Calculated properties

When interstitial Pr in CsPrS2 in R-3m is calculated with r²SCAN+rVV10 with HSE06 band edges, the non-4f unpaired-electron count for net charge +3 is 0.00, the non-4f unpaired-electron count for net charge +2 is 1, the non-4f unpaired-electron count for net charge +1 is 2 and the non-4f unpaired-electron count for net charge 0 is 3. We ran r²SCAN with HSE06 band edges on a Tb-on-Ag antisite defect in orthorhombic TbErAg<sub>2</sub>Se<sub>4</sub> in Cmm2 (remark: further charges may be stable) and found that its non-4f unpaired-electron count for net charge +2 is 0.00 and its non-4f unpaired-electron count for net charge +1 is 1. We ran r²SCAN+rVV10 with HSE06 band edges on Gd at the Mo position (Gd_Mo) in 2H-MoS2 in P6_3/mmc (remark: further charges may be stable) and found that its non-4f unpaired-electron count for net charge 0 is 1.